According to r2SCAN, CuCoIrS4 [Imma, #74] has an interband imaginary permittivity ε″ at 0.5 eV of 29, an interband imaginary permittivity ε″ at 0.75 eV of 13, an interband imaginary permittivity ε″ at 1 eV of 5.9, an interband imaginary permittivity ε″ at 1.25 eV of 7.8, an interband imaginary permittivity ε″ at 1.5 eV of 9.0 and an interband imaginary permittivity ε″ at 2 eV of 11. According to r²SCAN+rVV10 with HSE06 band edges, F-43m YNiBi(110) on Pm-3m LaAlO3(110) has a valence-band offset (YNiBi minus LaAlO3) of 4.04 eV and a conduction-band offset (YNiBi minus LaAlO3) of -0.61 eV. At the r2SCAN level, Cu5Zn [P-62m, #189] shows an atomic volume of 12 Å³/atom. At the r2SCAN level, Li2AcPuO6 [R-3, #148] shows an energy above the hull (EAH) of 11 meV per atom, a cohesive energy of the solid of 5.42 eV per atom, a calculated density of 6.92 g/cc and a ΔHf (incl. SOC) of -2.793 eV per atom. According to r²SCAN+rVV10 with HSE06 band edges, zinc-blende BeTe(110) grown on monoclinic Ga2O3(100) has a valence-band offset (BeTe minus Ga2O3) of 3.55 eV and a conduction-band offset (BeTe minus Ga2O3) of 1.76 eV. According to PBEsol, SrSnSSe [Pmm2, #25] (remark: doubtful: the gap is so narrow that the bands may be inverted) has a hole effective mass mh* harmonically averaged over directions of 0.076 mₑ. At the r2SCAN level, Sc7Ni2S2 [Imm2, #44] shows an elastic constant C11 of 149 GPa, an elastic constant C12 of 65.5 GPa, an elastic constant C13 of 63.6 GPa, an elastic constant C22 of 165 GPa, an elastic constant C23 of 52.5 GPa and an elastic constant C33 of 124 GPa. At the r2SCAN level, V_Ag^{0} in CsAgAu2Se2 [C2/m, #12] (36-atom cell) (remark: doubtful: the moment doesn't fit the electron count, so bands are partly filled on this k-mesh) shows a net magnetic moment of the simulation cell (spin only) of 0.741 μB and a maximum atom-resolved spin moment of 0.116 μB. At the r2SCAN level, Co21Sn2B6 [Fm-3m, #225] shows a calculated density of 8.80 g/cc, a cohesive energy of the solid of 5.01 eV per atom and a density of states at the Fermi energy of 0.93 per eV per atom. According to HSE06, scheelite-type calcium tungstate (+0.75% biaxial strain in the (001) plane) has a calculated direct gap Eg,dir of 5.713 eV. At the r2SCAN level, LaZn4/AlN(10-10) shows an interfacial energy per unit area (γ_int) of 1.79 J/m². According to r²SCAN with HSE06's shift, amorphous Ge48Se37Te15 (remark: a learned potential made the glass; this method failed a lab check: Tauc gap, between like materials) has a calculated E_Tauc of 0.518 eV. According to r²SCAN+rVV10, zinc tin arsenide (ZnSnAs2) [R3m, #160] has a Zn 3d PDOS at EF (states/eV/Zn atom) of 0.003, a Sn 5s PDOS at EF (states/eV/Sn atom) of 0.003, a Sn 5p PDOS at EF (states/eV/Sn atom) of 0.002, an As 4s PDOS at EF (states/eV/As atom) of 0.001 and an As 4p PDOS at EF (states/eV/As atom) of 0.028. At the r²SCAN+rVV10 level, HgZn3Te4 [Pmn21, #31] shows a hole mass along the a-axis of 0.50 mₑ, a hole effective mass along [010] of 0.67 mₑ and a m*h,∥c of 1.0 mₑ. At the r²SCAN + spin-orbit coupling level, AgCuHgSiSe4 [I-4, #82] shows a valence-band split-off energy of 0.12 eV, a spin splitting ΔEVB of 1 meV, a k-linear spin-splitting coefficient of the valence band of 0.28 eV Å, a conduction-band spin splitting of 1 meV and a linear spin-splitting coefficient of the conduction band of 0.35 eV Å. According to r2SCAN, FeNi3Zn2 [P4/mmm, #123] has a bare intraband plasma frequency ħω_p of 4.85 eV, a minimum unscreened ħω_p over polarizations of 4.56 eV, a lowest bulk plasmon energy of 12.15 eV, a plasmonic quality factor −ε1/ε2 at 633 nm of 0.48, a solar absorptance of an opaque sample of 34 % and a luminous transmittance of a 10 nm thick film of 27 %.